Calculated properties

Bi₆Sb₂AsPO₈Cl₂ in P1
functional: r2SCAN meta-GGA
remark: doubtful: it includes the strain energy of another functional's geometry
energy of mixing from Bi3SbPO4Cl and Bi3SbAsO4Cl in the Cm structure: 0.607 meV/atom